lisitsynite (KSi2BO6) by DFT-r2SCAN → piezoelectric stress coefficient e33 maximized over crystal orientation 0.05 C/m2, effective d33 along the optimum direction 0.5 pC/N, largest shear piezoelectric strain coefficient 2.2 pC/N, hydrostatic d coefficient magnitude 0.0 pC/N, maximum longitudinal g coefficient 10.2 mV m/N, largest electromechanical coupling k_t² 0.0 %
Sb3AsS6 in Pmc21, orthorhombic by r2SCAN+rVV10 and r2SCAN → piezoelectric stress coefficient e33 maximized over crystal orientation 0.69 C/m2, hydrostatic d coefficient magnitude 5.4 pC/N, maximum longitudinal g coefficient 52.0 mV m/N, largest electromechanical coupling k_t² 0.8 %, largest effective transverse piezoelectric coefficient of a clamped film 1.02 C/m2, highest piezoelectric harvester figure of merit 1.5 GPa